First-principles data

Within r2SCAN+rVV10, LiLa2AgTe4 (P-4) is found to have a bulk modulus B0 of 41 GPa.
A complex of iron at the gallium position and zirconium at the gallium position (Fe_Ga–Zr_Ga) in β-Ga2O3 (C2/m) was studied in r2SCAN, where its charge-state transition level (0/1+) referenced to the VBM equals 2.59 eV.
Within r2SCAN, BaSrZn5 (Pnma) is found to have an average Bader volume of Ba of 28.6 Å^3, an average Bader volume of Sr of 21.8 Å^3 and an average Bader volume of Zn of 22.3 Å^3.
Within rMS-RPBEl, tetra-auricupride (AuCu) (uniaxial [100] strain of -2%) is found to have a computed bandgap of 0.00 eV.
I-42d CuInSe2(103) on I-42d CuGaTe2(103), fit 2 was studied in r2SCAN+rVV10 (remark: not checked against measurements), where its valence band offset (CuInSe2 relative to CuGaTe2) equals -0.32 eV and its conduction band offset (CuInSe2 relative to CuGaTe2) equals -0.91 eV.
Mg2CdZnTe4 (Pmm2) was studied in PBEsol, where its formation energy from the elements equals -0.60 eV/atom.
Within r2SCAN, MgIn4Ga4 (I4/mmm) is found to have a real part of the dielectric function at 633 nm of -48 and an imaginary dielectric function ε2(633 nm) of 19.
CdZnGe2Sb4 (I-4) was studied in HSE06 (remark: doubtful: the gap is so narrow that the bands may be inverted), where its effective mass of electrons equals 0.02 m₀.
Within r2SCAN, ordered Mg0.5Zn0.5S (Pna21) is found to have a cV(298 K) of 0.577 J/(g K).
monolayer Sb2Te3 on graphite was studied in r2SCAN+rVV10, where its Wad (unrelaxed) equals 0.281 J/m², its interlayer spacing at the contact equals 3.59 angstrom, its WF of the contact equals 4.34 eV and its vacuum level (VL) shift due to the added sheet equals 0.290 eV.
The 237Np Mössbauer resonance in CsNpCl6 (R-3m) was studied in r2SCAN, where its isomer shift at Np nuclei (NpAl2 standard) equals -26 mm/s.
A (21-34) slab of Gd6MoO12 (R-3) (terminated by GdO2 over Gd4MoO8) was studied in r2SCAN, where its local moment on the gadolinium atoms nearest the surface equals 6.80 Bohr magnetons.
Within rev-vdW-DF2, BiNb2Te3 (P-3m1) is found to have a crystallographic density Dx of 8.560 g/cm^3, a mean nearest-neighbor separation of 2.976 angstrom, a cell parameter a of 3.473 angstrom, a c-axis lattice parameter of 28.88 angstrom and an average first-shell bond length around the Nb site of 2.785 angstrom.
Within anisotropic Eliashberg theory in r2SCAN, AlB (R3m) is found to have an anisotropic Eliashberg Tc (r2SCAN, with any spin-orbit correction) of 2.4 K.
Within r2SCAN, Sr2MgNiSn6 (P-3m1) is found to have a worst-axis resistivity scaling figure of merit ρ0 × λ of 32.2 ×10⁻¹⁶ Ω m².
Within r2SCAN, ordered Ga0.75Al0.25N (P63mc) is found to have a shear modulus of 118 GPa and an E-modulus of 296 GPa.